Calculated properties

BSE on r2SCAN gives Sc2MoO6 [P321] an O K-edge linear dichroism of 0.38 Mb and a BSE core-exciton binding energy of the first O K-edge peak of 1.6 eV.
BSE on r2SCAN predicts that CuLu3O6 [P-1] has an O K-edge linear dichroism of 4.54 Mb and a BSE core-exciton binding energy of the first O K-edge peak of 1.7 eV.